First-principles data

Mg2CoAl [P63/mmc] by SevenNet-l3i5 (machine-learned potential) => E_f -0.1 eV/atom
In3GaS4Te2 [Cm] by PET-OMat-S (machine-learned potential) => E_f -0.4 eV/atom
RhTlSe2 [#166] by r²SCAN => E_f -0.5 eV/atom
Ir5Ta [#65] by vdW-DF2 => E_f -0.4 eV/atom
Ni2ZnBr6 [#162] by HSE (remark: doubtful: it includes the strain energy of another functional's geometry) => E_f -1.0 eV/atom
ScInTeSe [Pm], 1 + 1 superlattice by r²SCAN => E_f -1.0 eV/atom
GaCuPt2 [#123] by LDA => E_f -0.5 eV/atom
NdPrLa2O4Se3 [#38] by r²SCAN => E_f -3.1 eV/atom
CuCoIrNb [#216] by vdW-DF2 (remark: doubtful: it includes the strain energy of another functional's geometry) => E_f -0.1 eV/atom
Cd6Se4TeS [Cm] by vdW-DF2 (remark: doubtful: it includes the strain energy of another functional's geometry) => E_f -0.6 eV/atom
YCo2CmO6 [#26] by r2SCAN+U => E_f -2.5 eV/atom
YMoN3 [Cc] by r2SCANh => E_f -0.9 eV/atom
Sn5GaSr [#160] by r²SCAN => E_f -0.3 eV/atom
Hg3Zn5S7Se [P3m1] by GGA-PBEsol => E_f -0.5 eV/atom
Ni7V [#187] by mBEEF (remark: doubtful: it includes the strain energy of another functional's geometry) => E_f 0.0 eV/atom
Zr2NbNi2 [Immm] by PET-OMat-S (machine-learned potential) => E_f -0.2 eV/atom
NaTlAu2I4 [I222] by LDA => E_f -0.7 eV/atom
CsK2Sb [Fm-3m] by r²SCAN => E_f -0.6 eV/atom
Ni6AgAuZn4 [I4/mmm] by GGA-PBEsol => E_f -0.1 eV/atom
antiperovskite PtCr3N by OFR2 (remark: not the ground state; doubtful) => E_f -0.3 eV/atom
Cs2RbKH4 [Cmmm] by r²SCAN => E_f -0.2 eV/atom
ZnMg2O3 [#63] by HSE (remark: doubtful: it includes the strain energy of another functional's geometry) => E_f -2.4 eV/atom
NiHf3O [#63] by r²SCAN => E_f -1.4 eV/atom
CdSnO3 [C2/m] by r²SCAN (remark: doubtful: it includes the strain energy of another functional's geometry) => E_f -1.5 eV/atom
V3O4F2 [#2] by r2SCAN+U => E_f -2.7 eV/atom
C4H8N2S2 [#15] by r2SCAN+rVV10+SOC => E_f 0.0 eV/atom
Pr3Si2 [#127] by r²SCAN => E_f -0.7 eV/atom
CoP [Pnma] by rev-vdW-DF2 => E_f -0.6 eV/atom; vs experiment: formation enthalpy -125.6 kJ/mol (298 K, relative to white phosphorus)
ordered Ba0.5Ca0.5AuAs0.5P0.5 [#12] by PET-OMAD-S (machine-learned potential) => E_f -0.9 eV/atom
C22H12N2 [#14] by r2SCAN+rVV10 => E_f 0.2 eV/atom
UCeLiSe4 [#74] by r2SCAN+rVV10 => E_f -1.7 eV/atom
PdTi2Si2 [#71] by MS1 => E_f -0.7 eV/atom